{"formula": "K2CdO2", "sg": "Pbcn", "case": "K on Cd's site", "xc": "r²SCAN with HSE06 band edges", "remark": "further charges may be stable", "transition level above valence band (0/-1) [eV]": 1.29, "transition level below conduction band (0/-1) [eV]": 1.44}
{"formula": "tetragonal potassium cadmium antimonide (KCdSb)", "sg": "P4/nmm, No. 129", "case": "barium substitutional on potassium", "xc": "HSE", "remark": "further charges may be stable", "transition level above valence band (+1/0) [eV]": 0.36, "transition level below conduction band (+1/0) [eV]": 0.01}
{"formula": "monoclinic magnesium cadmium sulfide (Mg5CdS6)", "sg": "C2/m, No. 12", "case": "lithium substitutional on cadmium", "xc": "r²SCAN with HSE06 band edges", "transition level above valence band (+1/-1) [eV]": 0.16, "transition level below conduction band (+1/-1) [eV]": 2.91}
{"formula": "rhombohedral CdGa4As4Se", "sg": "R3m, No. 160", "case": "samarium substitutional on cadmium", "xc": "r²SCAN with HSE06 band edges", "remark": "4f levels left out", "transition level above valence band (+1/0) [eV]": 1.11, "transition level below conduction band (+1/0) [eV]": 0.00}
{"formula": "rhombohedral CdInPSe", "sg": "R3m, No. 160", "case": "vacant phosphorus site", "xc": "DD-RSH-CAM", "remark": "further charges may be stable", "transition level above valence band (+3/+1) [eV]": 0.63, "transition level below conduction band (+3/+1) [eV]": 0.93, "transition level above valence band (+1/-1) [eV]": 1.21, "transition level below conduction band (+1/-1) [eV]": 0.35}
{"formula": "tetragonal CuGa2AsS2", "sg": "I-4m2, No. 119", "case": "magnesium substitutional on copper", "xc": "r²SCAN with HSE06 band edges", "transition level above valence band (+1/0) [eV]": 1.15, "transition level below conduction band (+1/0) [eV]": 0.02}
{"formula": "hexagonal Tb3WO6(BO3)", "sg": "P6_3, No. 173", "case": "tungsten interstitial", "xc": "HSE", "remark": "further charges may be stable; 4f levels left out", "transition level above valence band (+3/+2) [eV]": 3.33, "transition level below conduction band (+3/+2) [eV]": 1.53, "transition level above valence band (+2/+1) [eV]": 3.97, "transition level below conduction band (+2/+1) [eV]": 0.89, "transition level above valence band (+1/0) [eV]": 4.40, "transition level below conduction band (+1/0) [eV]": 0.46}
{"formula": "amorphous Si3N4", "case": "Cl on N's site, mean over sites", "xc": "HSE", "remark": "this method failed its lab check in oxides; a learned potential made the glass; the carrier often lies away from the defect", "transition level above valence band (0/-1) [eV]": 2.61, "transition level below conduction band (0/-1) [eV]": 1.60}
{"formula": "tetragonal strontium calcium bismuth nitride (SrCa2BiN)", "sg": "P4/mmm, No. 123", "case": "oxygen substitutional on bismuth", "xc": "r²SCAN+rVV10 with HSE06 band edges", "transition level above valence band (+1/0) [eV]": 0.33, "transition level below conduction band (+1/0) [eV]": 0.50}
{"formula": "monoclinic dysprosium iodate", "sg": "P2_1/c, No. 14", "case": "magnesium substitutional on dysprosium", "xc": "HSE", "remark": "further charges may be stable; 4f levels left out", "transition level above valence band (0/-1) [eV]": 0.85, "transition level below conduction band (0/-1) [eV]": 4.05}
{"formula": "monoclinic rubidium yttrium scandium telluride (Rb2YScTe4)", "sg": "P2/m, No. 10", "case": "vacant rubidium site, on the 1a site, fractional coordinates 0, 0, 0", "xc": "DD-RSH-CAM", "remark": "further charges may be stable", "transition level above valence band (0/-1) [eV]": 0.14, "transition level below conduction band (0/-1) [eV]": 2.04}
{"formula": "GaAl3O6", "sg": "R-3", "case": "Mg on Ga's site", "xc": "HSE", "remark": "further charges may be stable", "transition level above valence band (0/-1) [eV]": 0.77, "transition level below conduction band (0/-1) [eV]": 6.12}
{"formula": "perovskite barium stannate", "case": "tin interstitial", "xc": "r²SCAN with HSE06 band edges", "remark": "further charges may be stable", "transition level above valence band (+4/+3) [eV]": 1.54, "transition level above valence band (+3/+2) [eV]": 2.00, "transition level below conduction band (+3/+2) [eV]": 0.51, "transition level below conduction band (+2/+1) [eV]": 0.03, "transition level above valence band (+1/0) [eV]": 2.50}
{"formula": "wurtzite beryllium oxide", "case": "oxygen divacancy (Va_{O}–Va_{O})", "xc": "r²SCAN", "transition level above valence band (+2/+1) [eV]": 3.11, "transition level above valence band (+1/0) [eV]": 3.42, "transition level above valence band (0/-1) [eV]": 6.95, "transition level above valence band (-1/-2) [eV]": 7.23}
{"formula": "monoclinic Cu2HgGeSeS3", "sg": "Cm, No. 8", "case": "fluorine substitutional on selenium", "xc": "HSE", "transition level above valence band (+1/0) [eV]": 0.94, "transition level below conduction band (+1/0) [eV]": 0.00}
{"formula": "rhombohedral AuOF", "sg": "R-3, No. 148", "case": "thulium substitutional on gold", "xc": "r²SCAN with HSE06 band edges", "remark": "4f levels left out", "transition level above valence band (+1/0) [eV]": 0.84, "transition level below conduction band (+1/0) [eV]": 2.39}
{"formula": "monoclinic AlNbO4", "sg": "C2/m", "case": "interstitial Nb", "xc": "HSE", "transition level above valence band (+5/+4) [eV]": 1.77, "transition level below conduction band (+5/+4) [eV]": 2.90, "transition level above valence band (+4/+3) [eV]": 2.06, "transition level below conduction band (+4/+3) [eV]": 2.61, "transition level above valence band (+3/+2) [eV]": 2.78, "transition level below conduction band (+3/+2) [eV]": 1.89}
{"formula": "tetragonal Ag2MgSiTe4", "sg": "I-42m, No. 121", "case": "fluorine substitutional on tellurium", "xc": "HSE", "transition level above valence band (+1/-1) [eV]": 0.87, "transition level below conduction band (+1/-1) [eV]": 0.55}
{"formula": "post-aragonite barium carbonate", "case": "potassium substitutional on barium", "xc": "DD-RSH-CAM", "remark": "further charges may be stable", "transition level above valence band (0/-1) [eV]": 1.79, "transition level below conduction band (0/-1) [eV]": 7.00}
{"formula": "rhombohedral Sr6CaZr(BO3)6", "sg": "R-3, No. 148", "case": "holmium substitutional on calcium", "xc": "HSE", "remark": "further charges may be stable; 4f levels left out", "transition level above valence band (+1/0) [eV]": 5.28, "transition level below conduction band (+1/0) [eV]": 0.80}
{"formula": "cubic LiSr2(CN2)Br3", "sg": "Fd-3m, No. 227", "case": "interstitial hydrogen atom", "xc": "r²SCAN with HSE06 band edges", "transition level above valence band (+1/-1) [eV]": 3.17, "transition level below conduction band (+1/-1) [eV]": 2.05}
{"formula": "Ca2PtSnO6", "sg": "P21/c", "case": "Sb on Sn's site", "xc": "HSE", "transition level above valence band (+1/0) [eV]": 2.30, "transition level below conduction band (+1/0) [eV]": 0.45}
{"formula": "chalcopyrite BeSiAs2", "sg": "I-42d", "case": "Li on Be's site", "xc": "HSE", "transition level above valence band (0/-1) [eV]": 0.06, "transition level below conduction band (0/-1) [eV]": 1.60}
{"formula": "trigonal BaSr2MgSi2O8", "sg": "P-3m1, No. 164", "case": "cobalt substitutional on magnesium", "xc": "HSE", "remark": "further charges may be stable", "transition level above valence band (+1/0) [eV]": 1.06, "transition level below conduction band (+1/0) [eV]": 5.60, "transition level above valence band (0/-1) [eV]": 4.84, "transition level below conduction band (0/-1) [eV]": 1.83}